Hg4Te2SeS (I-42m, no. 121)
functional: r²SCAN + spin-orbit coupling
remark: The undoped crystal's own electrons and holes change the coefficient by 10 μV/K or more up to 10¹⁹ per cm³ at 300 K, up to 10²⁰ at 600 K and up to 10²⁰ at 900 K, and the second set's often at heavier doping and lower temperature too. Those values, of which some even have their sign reversed, hang on the gap, and on giving electrons and holes the same relaxation time. r2SCAN usually makes a gap too narrow. HSE06 gives these bands no gap
intrinsic conductivity normalised by the relaxation time τ at 300 K: 0.66 ×10¹⁸ per Ω m s
intrinsic conductivity normalised by the relaxation time τ at 600 K: 2.0 ×10¹⁸ per Ω m s
intrinsic conductivity normalised by the relaxation time τ at 900 K: 3.7 ×10¹⁸ per Ω m s

Ba2CaO2Cl2 (I4/mmm, no. 139)
functional: r²SCAN shifted to the HSE06 gap
E_onset (direct absorption, α = 1/μm): 5.89 eV
computed E_onset − Eg: 1.25 eV
E_onset (direct absorption, α = 10/μm): 6.19 eV
direct absorption coefficient at 589 nm: 0.00 per μm
η_max of an ideal 0.5 μm thick solar cell (direct transitions only): 0.0 %

Ca3WO6 (R-3)
functional: r2SCAN
vibrational contribution to the free energy at 50 K: 64 meV/atom
vibrational contribution to the free energy at 100 K: 63 meV/atom
vibrational contribution to the free energy at 200 K: 55 meV/atom
vibrational contribution to the free energy at 298 K: 39 meV/atom
vibrational contribution to the free energy at 600 K: -47 meV/atom
vibrational contribution to the free energy at 1000 K: -216 meV/atom

magnesium phosphide (P4_2/nmc, no. 137), T = 300 K
functional: r2SCAN
wavenumber below which vibrational modes carry 50% of the heat current: 65 cm-1
wavenumber below which vibrational modes carry 90% of the heat current: 137 cm-1

RaFe2Se4 (I4/m, no. 87)
functional: r²SCAN+rVV10
DOS effective mass md* of the conduction band: 5.6 m_e
effective density of states for electrons at T = 300 K: 3.3e+20 cm⁻³
energy of the next same-spin conduction band above the lowest conduction band: 0.05 eV
mh: 1.5 m_e
hole DOS mass mdh: 5.9 m_e
valence-band effective DOS at 300 K: 3.6e+20 cm⁻³

HoAu3Al7 (R-3c, no. 167), (10-11)-oriented surface, Al-terminated, with AuAl beneath
functional: r2SCAN
work function: 4.20 eV

TaV2O6 (P4_2/mnm, no. 136)
functional: r2SCAN
modulus of the V atomic spin moment with SO coupling: 1.20 μ_B
net spin moment μS from a spin-orbit calculation: 3.00 μB per formula unit

RbK2AgF6 (P21/c)
functional: r2SCAN
nearest-neighbour Ag–F distance: 2.07 Å
nearest-neighbour K–F distance: 2.62 Å
nearest-neighbour Rb–F distance: 2.66 Å

CaYMn4Ge4 (P4/mmm)
functional: r2SCAN
modulus of elasticity in shear: 50 GPa
E-modulus: 122 GPa

CuPO3 (C2/m, no. 12)
functional: r2SCAN
energy above the hull (EAH): 154 meV/atom
crystal binding energy relative to isolated atoms: 4.78 eV atom⁻¹
ρ: 3.42 g/cm3

Rb2NaInI4 (P2/m, no. 10)
functional: r²SCAN+rVV10 shifted to the HSE06 gap
refractive index in the long-wavelength limit: 1.93
optical permittivity ε_opt: 3.72
optical constant n at 589 nm: 2.01
optical anisotropy Δn in the long-wavelength limit: 0.031
birefringence at 589 nm: 0.036
Abbe's number: 15

Mn4GeSe8 (F-43m, no. 216)
functional: r2SCAN
mean phonon frequency ⟨ω⟩ for Mn atoms: 180 cm-1
mean phonon frequency ⟨ω⟩ for Ge atoms: 160 cm-1
mean phonon frequency ⟨ω⟩ for Se atoms: 121 cm-1

NbIrSi (Pnma, no. 62), (210)-oriented surface, Si-terminated, with Nb beneath
functional: r2SCAN
mean in-plane tensile surface stress: 3.5 N/m

MoCo2B2 (I4/mmm)
functional: r²SCAN+rVV10
N(E) within ~0.2 eV of EF: 0.592 states/eV per atom

Zr2Co2In (P4/mbm, no. 127)
functional: r2SCAN
volumetric expansion from zero-point vibrations relative to the static lattice: 0.33 % of volume
V(300 K): 17.60 Å³/atom
mass density at 300 K: 7.83 g/cm3
bulk modulus K0 in the static approximation: 123 GPa
bulk modulus at 0 K: 121 GPa
bulk modulus at 300 K: 119 GPa

BaNd2In2O7 (P42/mnm), at 300 K
functional: r2SCAN
κL along a: 3.0 W m-1 K-1
κL,b: 3.0 W m-1 K-1
phonon thermal conductivity parallel to c: 2.7 W m-1 K-1

Y2Sc4Te9 (P-3c1, no. 165)
functional: r²SCAN+rVV10
band-gap shift per unit pressure: -53.0 meV/GPa
computed ∂Eg/∂(ln V): 2.76 eV
computed slope of the minimum direct gap vs. ln(V/V0): 2.46 eV
hydrostatic bulk modulus: 52.1 GPa

In2UI8 (C2/m, no. 12)
functional: r²SCAN+rVV10
net spin moment: 0.00 Bohr magnetons per atom

SrZn2Ga2 (I4/mmm)
functional: r2SCAN
lightness (L*): 76
CIE 1976 a* coordinate: -7
CIELAB b* (+ yellow, − blue): -4
C*: 8

Na2Al2SnS6 (C2/m, no. 12)
functional: r²SCAN shifted to the HSE06 gap
refractive index in the long-wavelength limit: 2.29
optical permittivity ε_opt: 5.26
optical constant n at 589 nm: 2.40
optical anisotropy Δn in the long-wavelength limit: 0.161
birefringence at 589 nm: 0.201
Abbe's number: 16

MgFeIr2 (P4/mmm, no. 123)
functional: r2SCAN
site-projected magnetic moment of Fe: 3.41 μ_B
site-projected magnetic moment of Ir: 0.49 μ_B

Fm-3m TaC(100) on R-3m CaCN2(01-12)
functional: r²SCAN+rVV10 with HSE06 band edges
remark: this method failed a lab check: a barrier's change between two metals on one substrate
n-type Schottky barrier: 2.21 eV
p-type Schottky barrier: 2.65 eV

BaSbS2F (P-1)
functional: r²SCAN+rVV10
computed minimum direct energy gap: 2.07 eV
computed SOC-corrected band gap: 1.90 eV

potassium lead chloride (P2_1/c, no. 14)
functional: vdW-DF-cx
remark: it relaxed far from the starting structure
computed minimum direct energy gap: 3.72 eV
expt.: band gap = 4.79 eV (monoclinic)

Y3Ga5O12 (Ia-3d)
functional: PBE
unit-cell edge length a: 12.412 Å
expt.: a = 12.27 Å (garnet)

Mg5SeS4 (R-3m, no. 166)
functional: r2SCAN
modulus of elasticity in shear: 55 GPa
E-modulus: 133 GPa

Ti12GeW2O32 (C2, no. 5)
functional: DD-r²SCANH with spin-orbit coupling
computed E_gap: 2.77 eV

Mg2Si5O12 (C222, no. 21)
functional: HSE06
computed E_gap: 6.58 eV

dimanganese boride (I4/mcm, no. 140)
functional: PBEsol+DMFT
largest long-lived d-shell local moment in the paramagnetic state: 0.344 μ_B
max. d-shell μ_inst: 1.976 μ_B
quasiparticle mass enhancement factor m*/mb: 1.464

Sr4TaSbN2O6 (Amm2, no. 38)
functional: TASK
589 nm reflectivity: 11.10 %
optical constant n at 589 nm: 1.999
k at 589 nm: 0.000
optical constant n at 193 nm: 2.318
k at 193 nm: 0.983

Ca4O3F2 (C2/m, no. 12), electrons in the conduction band
functional: r²SCAN + spin-orbit coupling
maximum S²σ/τ at 300 K: 6.2 ×10¹⁰ W/(m K² s)
maximum S²σ/τ at 600 K: 18 ×10¹⁰ W/(m K² s)
maximum S²σ/τ at 900 K: 31 ×10¹⁰ W/(m K² s)

CoSbSe (P2_13, no. 198)
functional: HSE06
computed minimum direct energy gap: 1.35 eV
computed SOC-corrected band gap: 1.17 eV
computed spin-orbit-corrected direct band-gap energy: 1.33 eV